| Crystal | Space group | Theory | Remark | Result |
|---|---|---|---|---|
| TaNbCN | C2 | SevenNet-l3i5 (machine-learned potential) | - | volume of the unit cell (32 atoms) 364.2 Å³ |
| CdHgSTe | P3m1 | PBEsol | - | cell volume 118.8 Å³; number of formula units Z 1 |
| CaLaO2I | P21/m | r2SCAN+rVV10 | - | cell volume V 239.7 Å³; number of atoms in the cell 10 |
| Mn2Fe10CoNi | Amm2 | PBEsol | doubtful | unit cell volume (28 atoms) 298.3 Å³ |